1. ordered InAs0.5Sb0.5 in F-43m, No. 216: PET-OMat-S (machine-learned potential) E_f -0.15 eV per atom
2. AsHgLiS4 in I-4, No. 82: r2SCAN+rVV10 E_f -0.42 eV per atom
3. Br6CuI2K in P-1, No. 2: r2SCAN+rVV10 E_f -0.49 eV per atom
4. NaLa4AuO8 in Cmmm: r2SCAN E_f -2.94 eV per atom
5. BrF2Na in P6_3/mmc, No. 194: LDA E_f -1.92 eV per atom
6. HgSSn in P2_1/m, No. 11: r2SCAN+rVV10 E_f -0.26 eV per atom
7. TiZnGa in P63/mmc: r2SCAN+D3(BJ)-ATM E_f -0.40 eV per atom
8. Mn3Ga4 in Immm: MACE-MPA-0 (machine-learned potential) E_f -0.06 eV per atom
9. Ca3AsN in Pm-3m: r2SCAN+rVV10 E_f -1.32 eV per atom
10. P2SY3 in Immm, No. 71: r2SCAN E_f -2.08 eV per atom
11. Ac2S5Sn in Pbam, No. 55: r2SCAN E_f -1.80 eV per atom
12. GeIr2SiSr2 in P4mm, No. 99: r2SCAN E_f -0.76 eV per atom
13. K2Co3Ga13 in Pmma: r2SCAN+rVV10 E_f -0.18 eV per atom
14. FeCo5 in P-1: r2SCAN E_f -0.06 eV per atom
15. Ba2FeO5Y in Cmc2_1, No. 36: r2SCAN+U E_f -2.88 eV per atom
16. beta-Ga2Se3: PBEsol E_f -0.56 eV per atom [experimental value: Ga2Se3 (phase not stated): formation enthalpy -406 kJ/mol]
17. Rh2Zr3 in P4/mmm, No. 123: r2SCAN E_f -0.66 eV per atom
18. Al4CaO7 in C2/c, No. 15: MACE-MPA-0 (a learned potential that was trained on PBE), at its own relaxed structure and not DFT's E_f -3.01 eV per atom [experimental value: formation enthalpy -4023.8 kJ/mol, or -3.4753 eV/atom (298 K)]
19. MgPt2Ag in I4/mmm: r2SCAN E_f -0.47 eV per atom
20. SSeTe2Zn4 in R3m, No. 160: LDA (remark: doubtful: it includes the strain energy of another functional's geometry) E_f -0.53 eV per atom
21. Mo3Ta2 in Fmmm, No. 69: r2SCAN+SOC E_f -0.07 eV per atom
22. Ir3O8Ru in Immm, No. 71: r2SCAN E_f -1.02 eV per atom
23. K2In2O2TeS in Pmm2: LDA (remark: doubtful: it includes the strain energy of another functional's geometry) E_f -1.13 eV per atom
24. C21H12OTe2 in P2/c, No. 13: r2SCAN+rVV10 E_f 0.06 eV per atom